When Fe3Ga5O12 (space group Pm, monoclinic) is calculated with r²SCAN, the largest atomic moment is 3.88 μB, the magnetisation is 0.00 T and the lead of parallel spins over the best other order is -50 meV per magnetic atom.
When Sr4Cu2Al3 (space group C2/m) is calculated with r²SCAN, the interband ε2 (0.5 eV) is 68, the interband ε2 (0.75 eV) is 37, the interband ε2 (1 eV) is 26, the interband ε2 (1.25 eV) is 25, the interband ε2 (1.5 eV) is 18 and the interband ε2 (2 eV) is 11.
We ran PBEsol on LaCoAs (space group I41md, tetragonal) and found that its formation energy is -0.89 eV per atom.
When BaGa4O7 (space group Pmn21, orthorhombic) is calculated with r²SCAN, the elastic constant (C11) is 81.9 GPa, the elastic constant (C12) is 27.9 GPa, the elastic constant (C13) is 19.7 GPa, the elastic constant (C22) is 81.5 GPa, the elastic constant (C23) is 21.6 GPa and the elastic constant (C33) is 74.4 GPa.
When BaGa2GeS6 (space group P1, triclinic) (bands: hse06, direction: fastest, kelvin: 300, field: 100, length: 50, alpha: 0.69) is calculated with ensemble Monte Carlo (on r²SCAN's valleys corrected by HSE06, with an input set by hand) (remark: with an input chosen by hand), the drift velocity of electrons at 100 kV/cm is 0.38 10⁷ cm/s, the mean energy of electrons at 100 kV/cm is 0.046 eV, the mean velocity of electrons over their first 50 nm at 100 kV/cm is 0.374 10⁷ cm/s and the electron mobility along the field by Monte Carlo is 42 cm²/(V s).
We ran r²SCAN+rVV10 with HSE06 band edges on hafnium nitride iodide/In2Se3-tet bilayer and found that its electron barrier from the lower sheet into the upper is 0.110 eV.
We ran r²SCAN on BaSr2F8 (space group Cm) and found that its energy above hull is 71 meV/atom, its cohesive energy is 4.54 eV/atom and its density is 4.39 g/cm³.
We ran r²SCAN on La3Ga4Ge2 (space group C2/m, monoclinic) (remark: metallic, and in good metals electrons carry most of the heat) and found that its bulk over shear modulus is 1.26, its longitudinal sound speed is 4.70 km/s, its transverse sound speed is 2.92 km/s, its mean sound speed is 3.22 km/s, its Debye temperature is 334 K and its minimum lattice thermal conductivity is 0.71 W/(m K).